Simulation summary

r2SCAN gives Y2IrAl4Ge2 (I4/mmm, tetragonal) a R(450 nm) of 45 %, a R(550 nm) of 43 %, a R(633 nm) of 42 % and a R(650 nm) of 44 %.
r2SCAN+rVV10 predicts that GeBrF (P21/m, monoclinic) has a me* (3° from [001]) of 0.15 m₀, an electron effective mass along the b axis of 1.1 m₀ and an electron effective mass at 3° from the normal to the bc plane of 1.6 m₀.
r2SCAN predicts that Sr9Sn3O2 (P-3m1, trigonal) has an average Bader volume of Sr of 22.0 Å^3, an average Bader volume of Sn of 61.2 Å^3 and an average Bader volume of O of 17.0 Å^3.
r2SCAN+U predicts that CrSnO2 (P63/mmc, hexagonal) (temperature: 600 K) has a median group velocity of heat-carrying phonons along the direction of highest thermal conductivity of 3.5 km s⁻¹ and a median lifetime of phonons carrying heat along the best-conducting direction of 2.7 ps.
r2SCAN predicts that Sc2NiSe (Cmcm, orthorhombic) has a mean imaginary part of the interband dielectric function from 800 to 2500 nm of 20.
r2SCAN on a learned potential's paths gives Ge migration by the vacancy mechanism in Ge3Si (P-4m2) (path: the easiest) a migration energy barrier of 0.39 eV.
r2SCAN gives CaPd9In2 (P4/mmm, tetragonal) (remark: metallic, and in good metals electrons carry most of the heat) a bulk-to-shear modulus ratio of 3.67, a longitudinal speed of sound of 4.26 km s⁻¹, a shear-wave speed cs of 1.91 km s⁻¹, a Debye-averaged speed of sound of 2.15 km s⁻¹, a Debye temperature TD of 252 K and a minimal lattice thermal conductivity (k_min) of 0.70 W/mK.
r2SCAN+rVV10 predicts that CrSb2S6 (C2/m, monoclinic) (temperature: 600 K) (remark: metallic, and in good metals electrons carry most of the heat; the lattice part leaves out scattering by electrons, so may be too high) has a lattice thermal conductivity κL of 3.3 W/mK, a monoisotopic lattice thermal conductivity of 3.4 W/mK, a κph with boundary scattering for 100 nm grains of 2.4 W/mK, a phonon thermal diffusivity of 1.8 mm²/s, an isochoric volumetric heat capacity of 1.85 MJ/(m³ K) and an anharmonic phonon linewidth as a percentage of phonon frequency (weighted by heat capacity) of 3.7.
r2SCAN predicts that Ba2CaReO6 (Fm-3m) has a Fermi-level DOS projected onto Ba 5d orbitals (per eV per Ba atom) of 0.094, a Fermi-level DOS projected onto Ca 3d orbitals (per eV per Ca atom) of 0.10, a Fermi-level DOS projected onto Re 5d orbitals (per eV per Re atom) of 1.91 and a Fermi-level DOS projected onto O 2p orbitals (per eV per O atom) of 0.19.
r2SCAN predicts that La8Zn2Ga (C2/m, monoclinic) has an elastic stiffness constant C11 of 57.4 GPa, an elastic stiffness constant C12 of 16.9 GPa, an elastic stiffness constant C13 of 33.8 GPa, an elastic stiffness constant C22 of 51.6 GPa, an elastic stiffness constant C23 of 31.7 GPa and an elastic stiffness constant C33 of 48.4 GPa.
r2SCAN predicts that the (110) surface of L12 Cu3Ag (Pm-3m) (ending in CuAg over 2 Cu) has an E_vac − EF of 4.34 eV.
r2SCAN predicts that CrGeON (P4/mmm) has an E_form of -0.46 eV/atom.
HSE06 gives Ca2MoO5 (C2, monoclinic) ((001)-plane biaxial strain: -2.25%) a lattice parameter along the a axis of 10.25 Å, a b lattice parameter of 4.258 Å, a c lattice constant of 6.469 Å, a volumetric mass density of 3.610 g/cm3, an average nearest-neighbour interatomic distance of 1.946 Å and a shortest bond length from Ca to its first coordination sphere of 2.280 Å.
r2SCAN + SOC predicts that holes in Bi4GeTe7 (P-3m1, trigonal) (remark: The undoped crystal's own electrons and holes change the coefficient by 10 μV/K or more up to 10¹⁹ per cm³ at 300 K, up to 10²⁰ at 600 K and up to 10²⁰ at 900 K, and the second set's often at heavier doping and lower temperature too. Those values hang on the gap, and on giving electrons and holes the same relaxation time. r2SCAN can close a real gap. HSE06 gives these bands a gap of 0.01 eV) has a thermoelectric power at 900 K and a carrier density of 1e+20 cm⁻³ of 127 uV/K.
r2SCAN + SOC predicts that holes in SnTeSe4 (P2/m, monoclinic) (remark: The undoped crystal's own electrons and holes change the coefficient by 10 μV/K or more up to 10²⁰ per cm³ at 300 K, up to 10²⁰ at 600 K and up to 10²¹ at 900 K, and the second set's often at heavier doping and lower temperature too. Those values hang on the overlap, and on giving electrons and holes the same relaxation time. r2SCAN can close a real gap. HSE06 gives these bands a gap of 0.22 eV) has a thermoelectric power at 900 K and a carrier density of 1e+18 cm⁻³ of 39 uV/K, a thermoelectric power at 900 K and a carrier density of 1e+19 cm⁻³ of 47 uV/K, a thermoelectric power at 900 K and a carrier density of 1e+20 cm⁻³ of 109 uV/K and a thermoelectric power at 900 K and a carrier density of 1e+21 cm⁻³ of 138 uV/K.
r2SCAN+rVV10 with HSE06 band edges predicts that the Li_Cd defect in chalcopyrite cadmium tin arsenide (optimal growth conditions for forming the defect) has a ΔHf (EF = E_VBM + Eg/2) of 0.51 eV.
PET-OMat-S (machine-learned potential) gives In2BP2Sb (P3m1, trigonal) (remark: doubtful: the cell is unstable against strain in DFT) a polycrystalline shear modulus in the Voigt-Reuss-Hill approximation of 9.34 GPa, an E_VRH of 26.42 GPa, a C11 of 48.50 GPa, a C12 of 43.56 GPa, a C13 of 58.40 GPa and a C33 of 120.8 GPa.
r2SCAN predicts that Ba5Dy8Zn4O21 (I4/m) has a specific heat cv at 298 K of 0.311 J/g·K.
r2SCAN with HSE06 band edges gives the S_As defect in enargite (Cu3AsS4) (optimal growth conditions for forming the defect) (remark: further charges may be stable) a ΔHf (EF = E_VBM + Eg/2) of 1.44 eV.
r2SCAN+U gives MnFeF5·2H2O (Imma) a me*[100] of 2.9 m₀, an electron effective mass along the b axis of 7.9 m₀ and an electron mass parallel to the c-axis of 22 m₀.
r2SCAN predicts that Sc4Ni2InGe4 (C2/m) has a mean net atomic charge of Sc from Bader analysis of 1.52 e, a mean net atomic charge of Ni from Bader analysis of -0.48 e, a mean net atomic charge of In from Bader analysis of -0.45 e and a mean net atomic charge of Ge from Bader analysis of -1.17 e.
r2SCAN gives a (010) slab of Sr2Zn3(PO4)2(TeO3)2 (P21/c, monoclinic) a specific surface energy of 0.74 J/m².
r2SCAN predicts that Tl2Pd3(P2O7)2 (Imma, orthorhombic) has an energy above hull (E_hull) of 0.0 meV atom⁻¹, a cohesion energy of 4.76 eV/atom, a volumetric mass density of 5.05 g/cm3 and a spin-orbit-corrected formation energy per atom of -1.711 eV/atom.
HSE06 gives In3GaAlSb5 (Cm, monoclinic) a calculated electronic band gap of 0.66 eV.
r2SCAN gives Ba6IrPt2Au (R3) (remark: metallic, and in good metals electrons carry most of the heat) a bulk-to-shear modulus ratio of 2.63, a longitudinal speed of sound of 2.47 km s⁻¹, a shear-wave speed cs of 1.24 km s⁻¹, a Debye-averaged speed of sound of 1.39 km s⁻¹, a Debye temperature TD of 122 K and a minimal lattice thermal conductivity (k_min) of 0.24 W/mK.
r2SCAN predicts that Ba2TiSi2O8 (P4bm) has a highest polar longitudinal optical phonon frequency of 1093 1/cm.
r2SCAN gives a random alloy of Cu2Hg0.75Mn0.25SiSe4 (Pmn21) a mean nearest-neighbour Hg–Se distance of 2.69 Å and a mean nearest-neighbour Mn–Se distance of 2.57 Å.
r2SCAN gives MnGaPa2O8 (C2/m, monoclinic) a magnetic moment per atom of 0.00 μB per atom.
r2SCAN gives Cs2PbSi (P-42c, tetragonal) (temperature: 300) a largest principal value of the r2SCAN BTE lattice thermal conductivity tensor at 300 K of 0.18 W/mK, an average lattice thermal conductivity κL at 300 K without isotope scattering (Boltzmann transport equation, r2SCAN) of 0.17 W/mK, a four-phonon (4ph) share of scattering among the phonons responsible for heat transport at 300 K from the Peierls–Boltzmann equation in r2SCAN of 10.3 %, a Λ at κ_cum/κL = 0.5 (r2SCAN phonon BTE, 300 K) of 18.1 nm, a lattice thermal conductivity along the a axis at 300 K from the Boltzmann transport equation with r2SCAN of 0.18 W/mK and a lattice contribution to the thermal conductivity along b at 300 K (Boltzmann transport, r2SCAN meta-GGA) of 0.18 W/mK.
HSE06 gives α-quartz GeO2 (P3121) (-3% biaxial strain in the (0001) plane) a minimum optical phonon frequency ω_min at the Γ point (imaginary modes negative) of 128.4 1/cm.
r2SCAN gives Fe2Pd3Pt (Cmmm, orthorhombic) a log-log slope of magnetic moment versus volume of 0.35 and a modulus of hydrostatic compression of 192 GPa.
rVV10 predicts that SnBi2Se2Te2 (R3m, rhombohedral) ((0001)-plane biaxial strain: +0.8%) (remark: without LO-TO splitting) has a top zone-centre optical mode of 152 1/cm.